DFT results

crystal	space group	system	theory	remark	conduction band minimum below the vacuum level [eV]	expt.
triclinic CeHf3O8	P-1	(1 0 2) facet, terminated by CeHfO6 over 2 Hf, from the bulk band edges	DFT (r2SCAN)	-	3.77	-
monoclinic SiO2	C2/m	(1 3 0) facet, terminated by O over Si, from the bulk band edges	hybrid DFT (HSE06)	-	1.92	SiO2 (amorphous): surface electron affinity = 0.9 eV (298 K)
rhombohedral InGaSSe2	R3m	free-standing 2D crystal, 1-layer-thick film	r2SCAN+D3(BJ)	doubtful	4.02	-
tetragonal BaCdSbF	P4/nmm	(1 0 0) facet, terminated by BaCdSbF over BaCdSbF, from the bulk band edges	r2SCAN+rVV10	-	2.91	-